DFT results

According to r²SCAN+rVV10, an Im-3m molybdenum(100)/Fm-3m iridium(100) junction, lattice match 3 has an interface separation energy of 6.19 J/m^2, a minimum distance across the interface d_min of 2.52 Å and a contact potential difference Φ(Mo) − Φ(Ir) of -1.53 eV.

At the r²SCAN+rVV10 level, a F-43m aluminum arsenide (110)/F-43m indium phosphide (110) junction shows an interface separation work (W_sep) of 1.85 J/m^2, a closest atomic contact across the interface of 2.37 Å and an interface dipole potential step of 0.09 eV.

According to r²SCAN+rVV10, Cmcm BaZnOS(001) on P-3m1 CaMg2As2(0001) has an interface separation energy of 0.504 J/m^2, a minimum distance across the interface d_min of 2.40 Å and an interface dipole barrier of 0.558 eV.

At the r²SCAN+rVV10 level, a Fm-3m niobium nitride (100)/Cm boron carbide (010) junction (remark: this method failed a lab check: work of separation) shows an interface separation energy of 2.47 J/m^2.

At the r²SCAN+rVV10 level, a C2/m tantalum diantimonide (20-1)/F-43m silicon carbide (110) junction (remark: this method failed a lab check: work of separation) shows an interface separation energy of 1.80 J/m^2.

According to r²SCAN+rVV10, W(110) on AlF3(11−20) (rhombohedral trifluoride structure) (remark: this method failed a lab check: a work of adhesion's change between two substrates) has a work of interfacial separation per unit area of 0.640 J/m^2, a work of adhesion (capped at twice the metal surface energy) of 0.638 J/m^2 and a contact angle (CA) of 147 degrees.

According to r²SCAN+rVV10, an I4₁/amd yttrium disilicide (001)/Fm-3m lanthanum monosulfide (100) junction has an interface separation energy of 1.36 J/m^2, a minimum distance across the interface d_min of 2.87 Å and a contact potential difference Φ(YSi₂) − Φ(LaS) of 2.48 eV.

According to r²SCAN+rVV10, a P6/mmm SrAg₅(0001)/R-3m boron subphosphide (0001) junction (remark: this method failed a lab check: work of separation) has an interface separation energy of 2.36 J/m^2.

According to r²SCAN+rVV10, Fm-3m Al(111) on P63/mmc Ti3Al(0001) has an interface separation energy of 3.81 J/m^2, a minimum distance across the interface d_min of 2.78 Å and a contact potential difference Φ(Al) − Φ(Ti₃Al) of -0.160 eV.

According to r²SCAN+rVV10, Pm-3m TbMg(111) on P-3m1 La2O3(0001) (remark: this method failed a lab check: work of separation) has an interface separation energy of 1.31 J/m^2.

According to r²SCAN+rVV10, a R-3m PdCoO₂(0001)/P6/mmm LaCu₂(0001) junction has an interface separation energy of 5.07 J/m^2, a minimum distance across the interface d_min of 2.22 Å and a contact potential difference Φ(PdCoO₂) − Φ(LaCu₂) of 5.13 eV.

At the r²SCAN+rVV10 level, a Fm-3m silver chloride (111)/R-3m SnSb₂Te₄(0001) junction shows an interface separation energy of 0.454 J/m^2, a minimum distance across the interface d_min of 2.83 Å and an interface dipole barrier of 1.65 eV.

According to r²SCAN+rVV10, magnesium(0001) on top of divanadium carbide (111) has a work of interfacial separation per unit area of 2.39 J/m^2, a work of adhesion (capped at twice the metal surface energy) of 1.33 J/m^2, a contact angle (CA) of 0 degrees and a metal–substrate distance of 1.51 Å.

According to r²SCAN+rVV10, gold(001) on top of calcium fluoride (110) (remark: this method failed a lab check: a work of adhesion's change between two substrates) has a work of interfacial separation per unit area of 0.500 J/m^2, a work of adhesion (capped at twice the metal surface energy) of 0.499 J/m^2 and a contact angle (CA) of 130 degrees.

At the r²SCAN+rVV10 level, Fm-3m Al(110) on Pmmn RuB2(100), fit 3 shows an interface separation energy of 2.60 J/m^2, a minimum distance across the interface d_min of 2.20 Å and a contact potential difference Φ(Al) − Φ(RuB₂) of -0.950 eV.

At the r²SCAN+rVV10 level, a P-4m2 CdZnTe₂(100) [zincblende (110)]/C2/m aluminum niobate (001) junction shows an interface separation energy of 0.23 J/m^2, a minimum distance across the interface d_min of 2.37 Å and an interface dipole barrier of 0.46 eV.

At the r²SCAN+rVV10 level, Cmcm NaAlF4(010) on Pnma Ca2GeO4(010) shows an interface separation energy of 0.739 J/m^2, a minimum distance across the interface d_min of 2.22 Å and an interface dipole barrier of 0.500 eV.

At the r²SCAN+rVV10 level, a Fd-3m LuIr₂(111)/Pm-3m MgAu(111) junction shows an interface separation energy of 2.94 J/m^2, a minimum distance across the interface d_min of 2.62 Å and a contact potential difference Φ(LuIr₂) − Φ(MgAu) of -0.363 eV.

According to r²SCAN+rVV10, a P4/mmm iron platinum (001)/Fm-3m barium oxide (100) junction (remark: this method failed a lab check: work of separation) has an interface separation energy of 1.43 J/m^2.

According to r²SCAN+rVV10, a Fm-3m hafnium oxide (111)/R3m indium monoselenide (0001) junction has an interface separation energy of 0.27 J/m^2, a minimum distance across the interface d_min of 3.23 Å and an interface dipole barrier of 0.07 eV.

At the r²SCAN+rVV10 level, an I4₁md niobium arsenide (101)/P3₁21 barium zincate (10-10) junction (remark: this method failed a lab check: work of separation) shows an interface separation energy of 2.08 J/m^2.

According to r²SCAN+rVV10, a Cmcm zirconium monosilicide (001)/P-6m2 tungsten carbide (11-20) junction has an interface separation energy of 4.34 J/m^2, a minimum distance across the interface d_min of 2.18 Å and a contact potential difference Φ(ZrSi) − Φ(WC) of -1.15 eV.

According to r²SCAN+rVV10, a P6₃/mmc Ta₂AlC(0001)/R-3m bismuth selenide (0001) junction (remark: this method failed a lab check: work of separation) has an interface separation energy of 2.61 J/m^2.

According to r²SCAN+rVV10, P-1 HfZrO4(001) [baddeleyite (001)] on F-43m ZnS(110), fit 2 has an interface separation energy of 0.801 J/m^2, a minimum distance across the interface d_min of 1.94 Å and an interface dipole barrier of -0.213 eV.